| Formula | Space group | Method | Result |
|---|---|---|---|
| TaNbN | P3m1 | PBEsol | volume of the conventional unit cell (3 atoms) 39.90 Å³ |
| Ir₃Pt₄Cu₂ | P3̄m1 | r²SCAN+rVV10 | unit cell volume (9 atoms) 126.4 Å³ |
| Li₅Ni₂F₁₂ | P1 | r²SCAN+U | unit-cell volume (Z = 1) 180.1 Å³; volume per atom 9.480 Å³ |
| La₃Pd₂Si₃ | Cmcm | r2SCAN | volume of the conventional unit cell (Z = 4) 750.4 Å³; volume per atom 23.45 Å³ |
| Cd₃ZnS₂Te₂ | Pmm2 | PET-MAD-S 1.6 (machine-learned potential) | volume of the unit cell 226.6 Å³; number of atoms in the cell 8 |
| zinc silicon nitride | R3m | PET-MAD-S 1.6 (machine-learned potential) | unit cell volume (hexagonal axes, Z = 3) 125.3 Å³ |
| LaNi | Cmcm | PET-OMat (a learned potential that was trained on PBE), at its own relaxed structure and not DFT's | volume of the conventional unit cell 181.5 Å³; number of atoms in the cell 8 |
| MnFeNiPt₅ | Immm | PBEsol | unit cell volume (16 atoms) 222.8 Å³ |